DFT results

* tungsten disilicide (001) [I4/mmm]/CuRhO2(10-14) [R-3m] interface: r²SCAN+rVV10 d_min (film–substrate) 1.71 angstrom
* C4H16I4N2O2Sn (P2_1/c, no. 14): r²SCAN+rVV10 principal EFG component V_zz at the O site -17.2 ×10²¹ V/m², electric field gradient asymmetry η at the oxygen nucleus 0.83, absolute value of the nuclear quadrupole coupling constant of oxygen 10.7 MHz, O NQR frequency ν_NQR (highest line) 2.90 MHz
* CsHoSiS4 (P2_12_12_1, no. 19), 300 K: r²SCAN+rVV10 median heat-carrier speed in the least thermally conductive direction 1.1 km/s, κ-weighted median phonon lifetime for transport along the least conductive direction 14 ps
* Y4PdCu3 (Pmm2, no. 25): DFT-r2SCAN closest Cu–Cu contact distance 2.68 angstrom, first-neighbor distance r(Pd–Cu) 2.76 angstrom, first-neighbor distance r(Y–Cu) 2.86 angstrom, first-neighbor distance r(Y–Pd) 2.92 angstrom
* La3Fe2Ge7 (Cmmm): DFT-r2SCAN principal EFG component V_zz at the Fe site 3.50 ×10²¹ V/m², electric field gradient asymmetry η at the iron nucleus 0.82
* RuCoCuAl (P4mm, no. 99), [001], [110] shear strain component = +1.5%: DFT-r2SCAN calculated bandgap energy 0.0 eV
* SrSi7N10 (Pc), N vacancy, site 2a at 0.63 0.13 0.3: r²SCAN with HSE06 band edges (remark: further charges may be stable) double acceptor level (−/2−) above E_v 4.45 eV, double acceptor level (−/2−) below E_c 0.87 eV, triple acceptor level (2−/3−) above E_v 4.84 eV, triple acceptor level (2−/3−) below E_c 0.49 eV
* germanium monoarsenide (P6_3/m, no. 176), In_Ge: the study of a defect (r²SCAN, against HSE06's band edges) ΔH_f of the defect at E_F = E_VBM + E_g/2 in its most favorable growth limit 0.90 eV
* ordered Sn0.5Ge0.5Te (R-3m, no. 166): DFT-r2SCAN volumetric mass density 5.82 g/cm3, decomposition energy (negative if stable) 45 meV/atom, E_coh 3.03 eV per atom, electronic density of states at the Fermi level N(E_F) 0.08 per eV per atom
* Mg4CuAg3Al4 (P2/m, no. 10): DFT-PBEsol formation energy -0.2 eV per atom
* PuO2 (Fm-3m): DFT-r2SCAN absolute local spin moment on Pu including SOC 3.43 μB
* tungsten carbide (10-10) [P-6m2]/lead titanate (100) [P4mm] interface: r²SCAN+rVV10 d_min (film–substrate) 2.08 angstrom, interface dipole (ID) 0.713 eV
* HP-bismuth sesquioxide (P31c, no. 159): DFT-r2SCAN (remark: without LO-TO splitting) highest Γ-point phonon frequency 566 cm-1
* Hf2N2Se (Immm, no. 71): DFT-r2SCAN electron mass parallel to the b-axis 0.32 m_0, m_e* along a 0.38 m_0
* SrCaAu2F8 (I422, no. 97): SevenNet-0 (machine-learned potential) minimum optical phonon frequency ω_min at the Γ point (imaginary modes negative) 68.94 cm-1
* amorphous 59.5ZnO-32.4SnO2-8.1Ga2O3 (mol%): r²SCAN+rVV10 (remark: a learned potential made the glass) specific mass 5.93 g/cm3
* PtSi3P2 (P1, no. 1), electron carriers: r²SCAN with spin–orbit coupling (remark: The undoped crystal's own electrons and holes change the coefficient by 10 μV/K or more up to 10¹⁸ per cm³ at 900 K, and the second set's often at heavier doping and lower temperature too. Those values hang on the gap, and on giving electrons and holes the same relaxation time. r2SCAN usually makes a gap too narrow. HSE06 gives these bands a gap of 1.00 eV) maximum S²σ/τ at 300 K for abs(S) ≥ 100 μV/K 3.7 ×10¹⁰ W/(m K² s)
* ordered Cd0.5Zn0.5Te (R3m, no. 160), V_Zn, Δμ at the growth limit of lowest defect ΔH_f: r²SCAN+rVV10 with HSE06 band edges (remark: further charges may be stable) defect formation energy at the valence band maximum (q = 0) 1.94 eV, defect formation energy at the valence band maximum (q = -2) 2.31 eV
* BaSrZr2As4O16 (C2/m, no. 12), [010], [001] shear strain component = +2.4%: revPBE0 calculated minimum vertical band gap 6.315 eV
* BiSb11 (Cm, no. 8): r²SCAN+rVV10 ρλ product along the least favorable axis 124 ×10⁻¹⁶ Ω m²
* molybdenum(110) deposited on calcium titanate (100) (orthorhombic perovskite structure): r²SCAN+rVV10 with HSE06 band edges n-SBH 0.102 eV
* K2Am2Ti3O10 (Fmm2): DFT-r2SCAN magnetization 0.63 T
* Ta2Pd (I4/mmm, no. 139): DFT-HSE06 minimum optical phonon frequency ω_min at the Γ point (imaginary modes negative) 90.64 cm-1
* BaCaZnMg (F-43m, no. 216): PET-OMat-S (machine-learned potential) minimum optical phonon frequency ω_min at the Γ point (imaginary modes negative) 61.13 cm-1